compound & symmetry & system & experimental value & theory & remark & result \\
\hline
Fe6Ni2Pt & C2/m & - & - & r²SCAN & metallic, and in good metals electrons carry most of the heat & K/G 3.47; speed of sound (longitudinal) 5.17 km s⁻¹; shear sound velocity 2.36 km s⁻¹; average sound velocity 2.66 km s⁻¹; Debye characteristic temperature 345 K; amorphous limit of the lattice thermal conductivity 1.0 W/m-K \\
LaYZn2Ge2 & P63/mmc & - & - & r²SCAN & - & Zn 3d PDOS per atom integrated over occupied states 9.9; DOS-weighted average of E − E$_F$ over occupied Zn 3d states -7.67 eV; Ge 4s PDOS per atom integrated over occupied states 1.4; DOS-weighted average of E − E$_F$ over occupied Ge 4s states -8.72 eV; Ge 4p PDOS per atom integrated over occupied states 3.5; DOS-weighted average of E − E$_F$ over occupied Ge 4p states -2.47 eV \\
LaYBeSiO6 & P4/nmm & - & - & HSE06 & - & calculated band gap 4.3 eV \\
Ba2BiTcO6 & I4/m & - & - & r²SCAN & - & CBM effective mass 2.70 m0 \\
tetragonal Fr$_2$GaCl$_5$ & I4mm & - & - & r²SCAN+rVV10 & - & density of states effective mass for electrons 0.65 m0; electron effective density of states (Nc) at 300 K 1.3e+19 cm⁻³; energy separation between the two lowest conduction bands 1.54 eV; hole effective mass m$_h$* 5.8 m0; hole DOS mass m$_{dh}$ 7.0 m0; N$_V$ (300 K) 4.7e+20 cm⁻³ \\
thorium brannerite (ThTi$_2$O$_6$) & - & - & density = 6.08 g/cm³ (synthetic, solid-state reaction at 1610 C, X-ray diffraction) & r²SCAN & - & rigidity modulus 69.2 GPa; Young's modulus 182 GPa; Poisson's ratio 0.31; ρ 6.06 g cm⁻³; bulk modulus under hydrostatic loading 161 GPa; universal elastic anisotropy (A$_U$) 1.0 \\
La2MgPtO6 & P21/c & Pt on La's site, in the growth that favours it most & - & r²SCAN with HSE06 band edges & - & energy of formation for net charge +2 with the electron chemical potential at the VBM 1.86 eV; energy of formation for net charge +1 with the electron chemical potential at the VBM 1.56 eV; energy of formation for net charge 0 with the electron chemical potential at the VBM 2.86 eV; energy of formation for net charge -1 with the electron chemical potential at the VBM 4.31 eV; energy of formation for net charge -2 with the electron chemical potential at the VBM 7.08 eV; energy of formation for net charge -3 with the electron chemical potential at the VBM 10.00 eV \\
monoclinic SrAgScTe$_3$ & P2$_1$/m & - & - & HSE06 + SOC & - & intrinsic Seebeck coefficient along the direction of highest electrical conductivity at 900 K -49 uV/K; 600 K undoped thermopower along the axis of second-highest σ -206 uV/K; 900 K undoped thermopower along the axis of second-highest σ -158 uV/K; Seebeck coefficient S of the undoped material at 600 K along the principal axis of lowest conductivity 344 uV/K; Seebeck coefficient S of the undoped material at 900 K along the principal axis of lowest conductivity 301 uV/K \\
Sr2ZnZrS5 & Cmc21 & holes & - & HSE06 + SOC & - & maximum PF/τ at 300 K 5.7 ×10¹⁰ W/(m K² s); maximum PF/τ at 600 K 14 ×10¹⁰ W/(m K² s) \\
trigonal Cd$_2$OsC$_6$N$_6$ & P-31m, no. 162 & absolute temperature 300 K & - & r²SCAN & - & wavenumber below which modes carry 50% of the heat in a polycrystal with 100 nm grains 46 cm-1; wavenumber below which modes carry 90% of the heat in a polycrystal with 100 nm grains 125 cm-1 \\
Rb2SnSi3O9 & P63/m & - & - & r²SCAN & - & rms atomic displacement of rubidium per Cartesian direction at 0 K 0.050 Å; rms atomic displacement of tin per Cartesian direction at 0 K 0.031 Å; rms atomic displacement of silicon per Cartesian direction at 0 K 0.041 Å; rms atomic displacement of oxygen per Cartesian direction at 0 K 0.060 Å \\
rhombohedral tetratin triphosphide (Sn$_4$P$_3$) & R-3m & - & - & r²SCAN+rVV10 & - & rigidity modulus 43 GPa; Young's modulus 105 GPa \\
Ba4Te3S & Pmmm & at 300 K & - & r²SCAN+rVV10 & - & κ$_L$ along a in a single 100 nm grain 1.5 W/m-K; phonon thermal conductivity in the b direction inside one 100 nm grain 1.7 W/m-K; c-axis lattice thermal conductivity of a single 100 nm grain 1.4 W/m-K \\
orthorhombic Mg$_2$OSe & Pmmn & conduction-band electrons & - & HSE06 + SOC & - & maximum PF/τ at 300 K 6.5 ×10¹⁰ W/(m K² s); maximum PF/τ at 600 K 23 ×10¹⁰ W/(m K² s); maximum PF/τ at 900 K 46 ×10¹⁰ W/(m K² s) \\
Hf3Mn2Pd & P4/mmm & - & - & r²SCAN & - & enthalpy of formation -0.3 eV/atom \\
monoclinic MgAu$_3$In$_5$ & C2/c & - & - & r²SCAN & - & average Bader volume of Mg 7.1 Å³; average Bader volume of Au 29.3 Å³; average Bader volume of In 22.6 Å³ \\
ZnCdTaN3 & Cm, #8 & 1 + 1 superlattice & - & r²SCAN & - & ρ 7.902 g cm⁻³; mean distance to the closest neighbouring atom 1.996 Å; length of lattice vector a 5.921 Å; b 10.15 Å; unit-cell parameter c 5.607 Å; conventional-cell β 90.23 degrees \\
monoclinic Ru$_2$P$_2$SeS & P2$_1$ & - & - & M06-HF & - & calculated band gap 5.5 eV \\
ScCuSi & P-62m & electrons & - & r²SCAN + SOC & The undoped crystal's own electrons and holes change the coefficient by 10 μV/K or more up to 10²¹ per cm³ at 300 K, up to 10²¹ at 600 K and up to 10²¹ at 900 K, and the second set's often at heavier doping and lower temperature too. Those values hang on the overlap, and on giving electrons and holes the same relaxation time. r2SCAN can close a real gap. HSE06 gives these bands no gap & Seebeck coefficient S at T = 900 K and doping concentration 1e+18 cm⁻³ -4 uV/K; Seebeck coefficient S at T = 900 K and doping concentration 1e+19 cm⁻³ -4 uV/K; Seebeck coefficient S at T = 900 K and doping concentration 1e+20 cm⁻³ -5 uV/K; Seebeck coefficient S at T = 900 K and doping concentration 1e+21 cm⁻³ -8 uV/K \\
hexagonal ZrMn$_6$Sn$_6$ & P6/mmm & - & - & r²SCAN & - & rigidity modulus 54 GPa; Young's modulus 128 GPa \\
CdZn3TeSSe2 & Amm2 & - & - & HSE06 & - & enthalpy of formation -0.7 eV/atom \\
Fe4CuZn5 & P4/mmm & - & - & r²SCAN & - & unscreened plasma frequency 4.73 eV; v$_F$,rms 5.22 ×10⁵ m/s; figure of merit ρ$_{0λ}$ 12.4 ×10⁻¹⁶ Ω m²; plasma frequency along the direction where it is lowest 2.97 eV; ħω_p (max) 5.40 eV; ρλ product along the best axis 9.90 ×10⁻¹⁶ Ω m² \\
orthorhombic BaRh$_2$Ga$_2$ & Fddd & - & - & r²SCAN & - & C$_{11}$ 80.4 GPa; C$_{12}$ 60.5 GPa; C$_{13}$ 64.8 GPa; C$_{22}$ 152 GPa; C$_{23}$ 77.5 GPa; C$_{33}$ 143 GPa \\
orthorhombic gallium ferrite & Pna2$_1$ & - & - & r²SCAN+U and HSE06 & - & ν of the strongest IR band 429 cm-1; maximum IR mode intensity 573 km/mol; sum of IR intensities 4221 km/mol; maximum polar LO phonon wavenumber 759 cm-1 \\